We ran r²SCAN+SOC on holes in Zn2SnS4 in I-42m and found that its 900 K Seebeck coefficient when doped to 1e+18 carriers per cubic centimeter is 779 μV/K, its 900 K Seebeck coefficient when doped to 1e+19 carriers per cubic centimeter is 581 μV/K, its 900 K Seebeck coefficient when doped to 1e+20 carriers per cubic centimeter is 384 μV/K and its 900 K Seebeck coefficient when doped to 1e+21 carriers per cubic centimeter is 195 μV/K.

We ran SevenNet-l3i5 (machine-learned potential) on CdHfO₃ in R3̄ and found that its average volume per atom is 13.6 Å3/atom.

Experimentally, AgGaS2 (I-42d) has a bulk modulus of 66.8 GPa. When chalcopyrite AgGaS2 in I-42d is calculated with revPBE, the K0 is 54 GPa.

We ran r²SCAN on Y₂RhIr₃Ga₄ in P4̄m2 and found that its formation energy from the elements is -0.83 eV/atom.

When Ca2ZnAsN in P4/mmm is calculated with HSE, the formation energy from the elements is -0.84 eV/atom.

When VBSe₃ in R3̄ is calculated with r²SCAN+rVV10, the maximum phonon frequency is 787 1/cm, the average phonon frequency is 246 1/cm, the Debye characteristic temperature from the first moment of the phonon spectrum is 472 K, the maximum phonon gap is 187 1/cm, the ZPE is 45.7 meV atom⁻¹ and the constant-volume specific heat capacity at 298 K is 0.361 J/(g K).

When Cs2CeAg2Se4 in C2/m is calculated with r²SCAN+rVV10, the effective mass of electrons is 26.00 mₑ.

We ran r²SCAN on DyAu₂Si₂ in I4/mmm and found that its Dy 5d projected DOS at the Fermi level (states/eV per Dy atom) is 0.37, its Au 5d projected DOS at the Fermi level (states/eV per Au atom) is 0.074 and its Si 3p projected DOS at the Fermi level (states/eV per Si atom) is 0.21.